Simulation summary

## Bi2FeSnO6 (P21/c, monoclinic)
r2SCAN+U results
rms displacement at 298 K (Bi, a): 0.077 Å
rms displacement at 298 K (Bi, b): 0.079 Å
rms displacement at 298 K (Bi, c): 0.092 Å
rms displacement at 298 K (Fe, a): 0.084 Å
rms displacement at 298 K (Fe, b): 0.084 Å
rms displacement at 298 K (Fe, c): 0.084 Å

## Ca$_5$ZnO$_6$ (C2/m)
r2SCAN meta-GGA results
rms displacement at 298 K (O, a): 0.087 Å
rms displacement at 298 K (O, b): 0.090 Å
rms displacement at 298 K (O, c): 0.088 Å